Computed values

Li on Sr's site in Sr2CaP2 (Ibam) was studied in r2SCAN+rVV10 with HSE06 band edges, where its transition level above valence band (+1/-1) equals 0.41 eV and its transition level below conduction band (+1/-1) equals 1.55 eV.
The (Ca_Zr + Hf_Zr) complex in monoclinic zirconia was studied in HSE06 (remark: the host may rearrange around Ca_Zr–Hf_Zr(0)), where its transition level above valence band (0/-2) equals 1.24 eV and its transition level below conduction band (0/-2) equals 3.96 eV.